Calculated properties

Formula	Symmetry	Case	Method	Remark	Bulk modulus [GPa]
orthorhombic Ca$_{3}$YSe$_{4}$	Cmmm	-	r²SCAN+rVV10	-	61
cubic LuIn$_{3}$	Pm$\bar{3}$m	in the unit cell of NpIn$_{3}$	DFT-r2SCAN	-	50
monoclinic Ba$_{2}$In$_{3}$Ga	Cm	-	DFT-r2SCAN	-	35
monoclinic HfPtSe$_{2}$Te$_{2}$	Pm	-	rVV10	-	33
orthorhombic NiPd$_{3}$Au$_{3}$Al	C222	-	EAM (force field)	doubtful: it relaxed to a cell whose proportions differ from the given one's by over 8%	158
La8Ge5As	I-4	-	DFT-r2SCAN	-	54
hexagonal HfCr$_{6}$P$_{4}$	P$\bar{6}$m2	-	DFT-r2SCAN	-	135
tetragonal Y$_{5}$Ni$_{2}$Bi	I4/mcm	-	DFT-r2SCAN	-	63
SrMg2O3	Immm	-	DFT-r2SCAN	-	123
rhombohedral Sc$_{4}$IrCu$_{2}$Zn	R$\bar{3}$m	-	PET-OMAD-S (machine-learned potential)	-	102
ScHfTi	P-6m2	-	DFT-r2SCAN	-	79
tetragonal LaCdIn$_{5}$	P4/mmm	-	DFT-PBEsol	-	53
cubic AgV$_{4}$Te$_{8}$	F$\bar{4}$3m	-	r²SCAN+rVV10	-	52
rhombohedral Ca$_{4}$Au$_{4}$Si$_{3}$Ge	R3	-	MACE-MPA-0 (machine-learned potential)	-	60
tetragonal SrTcP	P4/nmm	-	r²SCAN+rVV10	-	39
cubic Mn$_{4}$C	Pm$\bar{3}$m	in the unit cell of Mn$_{4}$N	DFT-PBEsol	doubtful	259
hexagonal MnTiW$_{4}$Se$_{12}$	P$\bar{6}$	-	DFT-r2SCAN	-	33
rhombohedral Mg$_{4}$Te$_{3}$Se	R3m	-	r²SCAN+rVV10	-	41
rhombohedral LaMgPd$_{4}$Sn$_{2}$	R$\bar{3}$m	-	DFT-r2SCAN	-	102
Nb2O3	C2/c	-	DFT-r2SCAN	-	232
orthorhombic La$_{2}$BiCuS$_{5}$	Pnma	-	DFT-r2SCAN	-	74
orthorhombic BaCaPd$_{2}$Al$_{4}$	Amm2	-	DFT-r2SCAN	-	55
tetragonal ZrIr$_{2}$Si$_{2}$	P4/nmm	-	DFT-r2SCAN	-	223
rhombohedral ScInS$_{2}$	R$\bar{3}$m	-	PET-MAD-S 1.6+D3(BJ) (machine-learned potential)	-	53